| Formula | Space group | Theory | Result |
|---|---|---|---|
| Li<sub>3</sub>ScAs<sub>2</sub> | P-3m1, No. 164 | DFT (r2SCAN) | unit cell volume 95.73 Å³; number of formula units Z 1 |
| RbPb<sub>2</sub>I<sub>4</sub>Br | C2/m, No. 12 | vdW-DF3-opt2 | volume of the unit cell 1188 Å³; number of atoms in the cell 32; volume per atom 37.11 Å³ |
| Co<sub>3</sub>ZrO<sub>5</sub> | P2<sub>1</sub>/m, No. 11 | r²SCAN+U | unit cell volume (18 atoms) 184.3 Å³ |
| HgZn2Se3 | Imm2 | DFT (PBEsol) | unit-cell volume (Z = 2) 291.6 Å³; volume per atom 24.30 Å³ |
| Sc3Co2 | P-3m1 | DFT (r2SCAN) | conventional cell volume 89.35 Å³; number of formula units Z 1 |
| Na<sub>2</sub>MgSe<sub>2</sub> | Ibam, No. 72 | DFT (PBEsol) | unit-cell volume (Z = 4) 500.9 Å³ |
| Tl<sub>3</sub>In<sub>3</sub>SiS<sub>8</sub> | Cc, No. 9 | r²SCAN+rVV10 | cell volume V (60 atoms) 1643 Å³ |
| RbKSb₂S₄ | #5 | MACE-MPA-0 (machine-learned potential) | volume of the conventional unit cell 530.8 Å³; number of formula units Z 2 |
| Rh<sub>2</sub>Pd<sub>3</sub>Bi<sub>4</sub> | Cmcm, No. 63 | r²SCAN+rVV10 | cell volume (72 atoms) 1471 Å³ |
| CdZnSeTe | P3m1, No. 156 | DFT (PBEsol) | cell volume 111.5 Å³; number of atoms in the cell 4 |
| Pb<sub>2</sub>GaVO<sub>6</sub> | P4/mmm, No. 123 | DFT (PBEsol) | volume of the conventional unit cell (Z = 1) 116.1 Å³ |
| SbCr<sub>2</sub>AlO<sub>6</sub> | R3, No. 146 | r²SCAN+rVV10 | volume of the conventional unit cell (hexagonal axes) 313.5 Å³; number of formula units Z 3 |
| Al<sub>5</sub>Si | P-62m, No. 189 | PET-MAD-S 1.6 (machine-learned potential) | volume of the conventional unit cell 93.75 Å³; number of atoms in the cell 6 |
| V<sub>3</sub>Ta<sub>2</sub>Al | P4/mmm, No. 123 | hybrid DFT (HSE06) | unit cell volume 90.81 Å³; number of formula units Z 1 |
| AgLuTe<sub>2</sub> | P3m1, No. 156 | DFT (r2SCAN) | volume of the unit cell 123.8 Å³; number of atoms in the cell 4; volume per atom 30.94 Å³ |
| Pd4InGa5 | Cm | DFT (PBEsol) | unit-cell volume (20 atoms) 332.6 Å³ |